DFT results

compound; symmetry; system; functional; remark; result
ordered CuGaSe0.5S1.5; C2, no. 5; substitutional Si on the Ga site (SiGa); r2SCAN with HSE06 band edges; -; "(+/0) CTL above the VBM 1.91 eV; (+/0) CTL below the CBM 0.02 eV"
Tl3TaSe2S2; Fmm2, no. 42; -; r2SCAN shifted to the HSE06 gap with spin–orbit coupling; -; "computed absorption onset relative to the band gap 0.38 eV; photon energy hν at the 10 per micron onset of direct absorption 2.82 eV; absorption coefficient at 589 nm from direct transitions 0.00 per μm; limiting efficiency of a 0.5-micrometre-thick solar cell based on the direct absorption spectrum 11.6 %"
BiScWO6; P-31c, no. 163; -; r²SCAN; has imaginary modes; "softest phonon mode frequency (negative if unstable) -80 cm-1; upper limit of the phonon spectrum 796 cm-1"
Y3Pd7Au2; P4/mmm, no. 123; -; r2SCAN+rVV10; -; "G-modulus 67 GPa; Young modulus 175 GPa"